Computed values

Mg2SnSe4 (space group Fd-3m), +1.6% biaxial strain in the (001) plane, other dimensions held
functional: HSE06
strain-induced change in total energy: 4.979 meV/atom
mean in-plane stress σ∥ (positive = tensile): 2.030 GPa

BaRuO4 (space group I41/a)
functional: PBEsol
remark: not the ground state
maximum site-projected spin moment: 0.754 μ_B

largely disordered CaZr in contact with amorphous HfO2, interfacial oxygen 4.5 nm⁻²
functional: r2SCAN with HSE06 band edges
remark: a learned potential made the glass; doubtful
EF − Ev at the interface: 4.566 eV

K2TiPo3 (space group C2/c)
functional: r2SCAN+rVV10
Ti NQCC (absolute value): 6.35 MHz
highest zero-field quadrupole resonance frequency of the Ti nuclei: 1.36 MHz

Ga2BiAs (space group P-4m2)
functional: HSE06
calculated VBM–CBM gap: 0.00 eV

Cu8CoGa7O16 (space group P1)
functional: r²SCAN
enthalpy of formation: -1.29 eV per atom

Cr2Mo2Te5 (space group P63/mmc)
functional: r2SCAN+rVV10
calculated density: 6.60 g/cm³
energy relative to the most stable decomposition products: 171 meV/atom
cohesive energy of the solid: 3.76 eV per atom
D(EF): 0.41 per eV per atom

ScB2C2 (space group Pbam)
functional: r²SCAN
remark: metallic, and in good metals electrons carry most of the heat
bulk-to-shear modulus ratio: 1.25
vl: 11.3 km s⁻¹
transverse elastic wave velocity vt: 7.01 km s⁻¹
Debye velocity: 7.72 km s⁻¹
Debye temperature TD: 1096 K
minimum lattice thermal conductivity κ_min: 3.2 W/m·K